First-principles data

[PBEsol] La2GaTe (Cmcm): atomic volume = 30 Å^3/atom
[LDA] TiAs (P-6m2, #187), -2% biaxial strain in the (0001) plane: atomic volume = 16 Å^3/atom
[r2SCAN+rVV10] C11H17CoNO7S2 (C2/c, #15): formation energy per atom = -0.4 eV/atom
[HSE06] monoclinic double perovskite Sr2InNbO6: high-frequency relative permittivity = 4.11, refraction index = 2.03, n_max − n_min = 0.008, R (below Eg) = 0.115, αel = 16.3 Å³ per formula unit
[r2SCAN shifted to the HSE06 gap] SrVF7 (P2_1/m, #11): RI (long-wavelength limit) = 1.73, high-frequency relative permittivity = 2.98, refractive index n (λ = 589 nm) = 1.76, birefringence Δn at long wavelengths = 0.013, birefringence at 589 nm = 0.015, Vd = 28
[r2SCAN] ZnGa2GeN4 (I-42m, #121) (remark: signs depend on the cell's orientation): electro-optic tensor element r63 = 0.12 pm/V, electro-optic tensor element r41 = 0.12 pm/V
[HSE06+D3] HfS2Br2 (C2/m), +4.5% biaxial strain in the (001) plane: atomic volume = 29 Å^3/atom
[r2SCAN] Na2Ca2Si5O13 (P-1, #2): κ_lat along the a axis at 300 K from the phonon Boltzmann equation in r2SCAN = 2.03 W m⁻¹ K⁻¹, phonon thermal conductivity along b at 300 K from r²SCAN Boltzmann transport calculations = 1.35 W m⁻¹ K⁻¹, c-axis κ_lat at 300 K from first-principles Boltzmann transport (r²SCAN) = 1.96 W m⁻¹ K⁻¹, thermal-conductivity-weighted median phonon mean free path at 300 K from r2SCAN BTE calculations = 4.2 nm, Tr(κL)/3 of the isotopically pure material at 300 K (BTE, r2SCAN functional) = 1.77 W m⁻¹ K⁻¹, fractional four-phonon contribution to the inverse lifetime of heat-carrying phonons at 300 K from Boltzmann transport theory at the r2SCAN level = 16.0 %
[HSE06 + spin-orbit coupling] AlN–In0.1875Al0.6875Ga0.125N heterointerface, coherently strained to (10−10)-oriented Al0.5625Ga0.4375N (remark: this method failed a lab check: barrier for holes): valence-band offset (AlN minus In0.1875Al0.6875Ga0.125N) = -0.486 eV
[r2SCAN] TaNbMoMn (F-43m, #216): CIE L* = 80, redness (a*) = -1, b* value = -3, CIE 1976 a,b chroma = 4
[r2SCAN+rVV10] AlHf4Se4S4 (F-43m, #216): atomic volume = 23 Å^3/atom
[optB88-vdW] La2PdIrIn4 (Amm2, #38) (remark: doubtful: it includes the strain energy of another functional's geometry): formation energy per atom = -0.6 eV/atom